DFT results

Li2Fe(PO4)2 (P-1) was studied in r2SCAN+U, where its average electron effective mass equals 12.00 mₑ. CoCs5O2S (P4/mmm) was studied in PBEsol+SOC (remark: doubtful), where its average electron effective mass equals 0.62 mₑ. ordered Ga0.8Al0.2P (R3m) (+2.4% biaxial strain in the (0001) plane) was studied in DFT-LDA, where its average electron effective mass equals 0.18 mₑ. Within r2SCAN+rVV10, Pb2Sb2O4IBr (Pm) is found to have an average electron effective mass of 0.85 mₑ. Within HISS, Al2LuMg3N3O3 (C2/m) (remark: doubtful) is found to have an average electron effective mass of 0.32 mₑ. Within r2SCAN+D3(BJ), C7H5Cl2NO2 (P-1) (on the lattice of C7H5Br2NO2) (remark: doubtful) is found to have an average electron effective mass of 6.01 mₑ. CsSn2F5 (I4/mmm) was studied in DFT (PBEsol), where its average electron effective mass equals 0.41 mₑ. yttrium manganate (YMnO3) (P21/m) was studied in r2SCAN+U, where its average electron effective mass equals 1.10 mₑ.